Simulation summary

| Formula | Symmetry | Method | Result |
|---|---|---|---|
| ordered Sr₁.₇₅Ca₀.₂₅P | R3m | PET-MAD-S 1.6 (machine-learned potential) | unit cell volume (hexagonal axes) 1473 Å³; number of atoms in the cell 36 |
| La₃NaSe₅ | P6₃/mcm | r²SCAN | unit cell volume (Z = 2) 472.9 Å³ |